Computed values

We ran HSE06 hybrid DFT on orthorhombic CuMgCoO₄ (No. 74) and found that its largest magnitude of the magnetisation integrated over one Cu-centred atomic sphere is 1.10 Bohr magnetons and its largest magnitude of the magnetisation integrated over one O-centred atomic sphere is 0.28 Bohr magnetons.
When CrTiVO6 (P42nm) is calculated with r2SCAN with spin–orbit coupling, the m_orb(Cr) for M ∥ c is -0.026 Bohr magnetons, the m_orb(V) for M ∥ c is -0.005 Bohr magnetons, the orbital moment of Cr for a-axis magnetisation is -0.026 Bohr magnetons and the orbital moment of V for a-axis magnetisation is -0.005 Bohr magnetons.
We ran r2SCAN+rVV10 on tetragonal CsLiMgS₂ (No. 119) and found that its bulk/shear modulus ratio is 1.52, its longitudinal speed of sound is 4.32 km s⁻¹, its transverse elastic wave velocity vt is 2.56 km s⁻¹, its average acoustic velocity is 2.83 km s⁻¹, its Debye temperature is 291 K and its minimum phonon thermal conductivity is 0.62 W/(m·K).
When hexagonal ZrPdAs (No. 189) is calculated with r2SCAN meta-GGA, the ΔEf is -0.97 eV atom⁻¹.
We ran r2SCAN meta-GGA on Li2BaS2 (I4/mmm) and found that its average Bader volume of Li is 3.4 Å³, its average Bader volume of Ba is 26.5 Å³ and its average Bader volume of S is 34.2 Å³.
We ran r2SCAN meta-GGA on the Mg₀.₈Si₀.₂O₁.₂/Si interface (remark: a learned potential made the glass; this method failed its lab check) and found that its volumetric mass density of the gate dielectric is 2.799 g/cm^3 and its high-frequency dielectric constant of the insulator is 2.654.
We ran MS1 on orthorhombic Cr₃Ru (No. 63) (remark: doubtful) and found that its mean density of states in a window of roughly ±0.2 eV centred on EF is 0.666 states/eV per atom, its spin polarisation of the electronic states near the Fermi level is 54.06 % and its maximum local spin moment is 1.759 Bohr magnetons.
When the C15 YbIr₂ (311) surface (Yb termination above 3 Ir and, on the other side, Ir termination above Yb) is calculated with r2SCAN meta-GGA, the avg. surface energy γs is 2.05 J m⁻² and the directionally averaged mean tensile surface stress f is 2.4 N/m.
We ran HSE06 hybrid DFT on tetragonal SrPdTe (No. 109) and found that its computed Eg is 0.60 eV.
When trigonal K₂Ga₂O(BO₃)₂ (No. 150) is calculated with r2SCAN meta-GGA, the position of the strongest Raman peak is 476 cm-1, the area % of the strongest Raman peak is 34, the scattering efficiency of the most intense Raman band is 41 ×10⁻⁹ per cm per sr, the sum of the scattering efficiencies of all Raman lines is 120 ×10⁻⁹ per cm per sr and the Tr(ε∞)/3 is 2.53.
When monoclinic BaSc₈As₄Se₆ (No. 11) is calculated with r2SCAN meta-GGA, the atomic volume is 23.6 Å³/atom.
We ran DFT (PBE) on tetragonal HfAg (No. 129) and found that its atomic volume is 19.7 Å³/atom.